monoclinic bismuth sodium titanate (Pc, #7) was studied in r²SCAN, where its density equals 5.96 g/cm³, its energy above competing phases equals 8 meV/atom and its cohesive energy equals 5.62 eV/atom. Experiment gives Na0.5Bi0.5TiO3 (alloy, rhombohedral perovskite, R3c) a density of 6.01 g/cm³ (ceramic, X-ray density, powder XRD Rietveld).
Within PBE0, CoMoCl5 (P-1) is found to have a band gap by PBE0 of 3.77 eV.